Calculated properties

With r2SCAN+rVV10, we obtain for Zn₂PdIrS₅ (Pm, monoclinic) a volume of the unit cell of 662.0 Å³, a number of atoms in the cell of 36 and a volume per atom of 18.39 Å³.